Q: What does r2SCAN meta-GGA give for RhPt3 in Cmmm?
A: The energy above hull is 18 meV/atom, the cohesive energy is 5.63 eV/atom, the states at Fermi level is 1.42 per eV per atom, the unenhanced Sommerfeld coefficient is 13.36 mJ/(mol K²), the density is 19.08 g/cm³ and the formation energy with spin-orbit coupling is -0.011 eV/atom.